Computed values

Q: What does DFT (r2SCAN) give for NiTl3 (P42/mnm)?
A: The cell volume per atom is 23.7 Å^3/atom.

Q: What does MS0 give for Ga3O (P6322)?
A: The D(E) averaged from about 0.2 eV below to about 0.2 eV above EF is 0.203 states/eV per atom.

Q: What does DFT (r2SCAN) give for YScCuZn (No. 216)?
A: The imaginary part of the dielectric constant due to interband transitions at 0.5 eV is 41, the imaginary part of the dielectric constant due to interband transitions at 0.75 eV is 26, the imaginary part of the dielectric constant due to interband transitions at 1 eV is 18, the imaginary part of the dielectric constant due to interband transitions at 1.25 eV is 14, the imaginary part of the dielectric constant due to interband transitions at 1.5 eV is 15 and the imaginary part of the dielectric constant due to interband transitions at 2 eV is 10.

Q: What does MS-PBEl give for Ag2AsOF5 (No. 44)?
A: The optical transition energy (median) is 9.690 eV.

Task: estimate the DFT (r2SCAN) result for the (101) surface of DyPtIn (No. 62) (slab: large).
Answer: r2SCAN-calculated hydrogen adsorption energy ΔE_H -0.657 eV, E_ads of CO (r2SCAN) -1.16 eV and E_ads(H) − E_ads(CO) (r²SCAN) 0.50 eV

Q: What does DFT-PBEsol give for KNbO3 (P4mm) (-3% uniaxial strain along [001]) (remark: doubtful: two programs disagree under PBEsol)?
A: The softest optical mode frequency at q = 0 (negative if unstable) is -193.4 cm⁻¹.

Task: estimate the DFT (r2SCAN) result for SrRhPdGe2 (No. 129).
Answer: electric field gradient Vzz at Sr 0.17 ×10²¹ V/m², (Vxx − Vyy)/Vzz at the Sr site 0.00, Sr NQCC (absolute value) 1.25 MHz, Sr NQR frequency ν_NQR (highest line) 0.209 MHz, electric field gradient Vzz at Rh 1.07 ×10²¹ V/m² and (Vxx − Vyy)/Vzz at the Rh site 0.00

Q: What does r2SCAN+rVV10 give for Cs5IF4 (No. 12)?
A: The conduction-band effective mass is 0.47 m_e.